Formula	Symmetry	Functional	Cell volume V (hexagonal axes) [Å³]	Number of formula units Z
VSiC2	R3m	PBEsol	130.4	3